Task: estimate the PBEsol result for SnCdCs2TeSe3 in Cm.
Answer: unit-cell volume 541.7 Å³, number of atoms in the cell 16 and volume per atom 33.86 Å³

Task: estimate the HSE06 result for Cs2KGaF6 in Fm-3m.
Answer: unit-cell volume 745.0 Å³, number of formula units Z 4 and volume per atom 18.62 Å³

Task: estimate the PBEsol result for Sc3NbAs4 in P63/mmc.
Answer: unit-cell volume 304.5 Å³ and number of atoms in the cell 16

Task: estimate the r²SCAN+U result for Mn2CoF6 in C2/c.
Answer: unit-cell volume (Z = 4) 427.0 Å³ and volume per atom 11.86 Å³

Task: estimate the HSE06 result for RbKCs2Se6 in Cm.
Answer: unit-cell volume 734.2 Å³, number of atoms in the cell 20 and volume per atom 36.71 Å³

Task: estimate the r2SCAN result for Pu3CuCs2O12 in C2/m.
Answer: unit-cell volume 616.3 Å³ and number of atoms in the cell 36

Task: estimate the r2SCAN result for NpCsSbO6 in Imma.
Answer: unit-cell volume (Z = 4) 613.4 Å³

Q: What does PBEsol give for LaSO3Cl in P2_1/m?
A: The unit-cell volume is 267.0 Å³ and the number of formula units Z is 2.